Simulation summary

- PdAg [Pmmn]: r2SCAN+rVV10 ⟨v_F⟩ 4.619 10⁵ m/s
- Bi1 La1 [P4/mmm, #123], pressure: 1.5 GPa: SCAN (remark: doubtful) ⟨v_F⟩ 3.830 10⁵ m/s
- Cd1 Se1 [Fm-3m, #225], sheared by +1.8% between the [110] and [001] axes: MS-B86bl ⟨v_F⟩ 3.553 10⁵ m/s, strain-induced change in total energy 0.638 meV atom⁻¹, shear stress σ_s 0.497 GPa
- L12 TiPd3 [Pm-3m, #221], +1.5% (111) biaxial strain: AM05 ⟨v_F⟩ 1.985 10⁵ m/s, strain-induced change in total energy 8.025 meV atom⁻¹, direction-averaged in-plane stress σ_ip (positive for tension) 5.802 GPa
- Bi1 In1 [P4/nmm, #129], biaxially strained by +2.4% in the (001) plane, cell otherwise fixed: r2SCAN-L ⟨v_F⟩ 5.556 10⁵ m/s, strain-induced change in total energy 10.11 meV atom⁻¹, direction-averaged in-plane stress σ_ip (positive for tension) 1.801 GPa
- WAg2Cu [P4/mmm]: LAK (remark: doubtful) ⟨v_F⟩ 4.296 10⁵ m/s
- L12 VRh3, biaxially strained by +1.6% in the (001) plane, cell otherwise fixed: HSE06 ⟨v_F⟩ 7.212 10⁵ m/s
- Au2 In1 Pd1 [I-4m2, #119]: WC (remark: doubtful) ⟨v_F⟩ 8.847 10⁵ m/s
- Ba1 Ir1 [Cmcm, #63]: HSE06 (remark: doubtful) ⟨v_F⟩ 5.556 10⁵ m/s
- Ni1 Rh1 Ru2 [P2/m, #10]: PBEsol ⟨v_F⟩ 3.541 10⁵ m/s, Hill shear modulus 167.5 GPa, VRH Young's modulus 424.0 GPa, isotropically averaged Drude plasma energy 7.409 eV, direction-averaged ρλ 4.596 10⁻¹⁶ Ω m², Poisson's ratio ν_H in the Hill approximation 0.266